Calculated properties

Within r2SCAN with independent particles and r2SCANh's gap, at 775 nm, La4 O24 Pb4 Ti7 in P3 (gap: own, wavelength: 775, thickness: 500) is found to have a sub-direct-gap refractive index n(775 nm) of 2.49 and a birefringence at 775 nm (if below the direct band gap) of 0.103.